DFT (r2SCAN) run on Eu3Mg5Si5 (Pnma) finished: saturation magnetization = 0.86 T, P(E_F) = 40 %
DFT (r2SCAN) run on Ti2CrRh (P4/mmm) finished: saturation magnetization = 0.18 T, P(E_F) = -60 %
DFT (r2SCAN) run on ZrCo2GaAl4 (I4/mmm) finished: saturation magnetization = 0.045 T, P(E_F) = 19 %
r²SCAN+U+rVV10 run on Ag6MnCl12 (R-3) finished: saturation magnetization = 0.030 T, P(E_F) = 33 %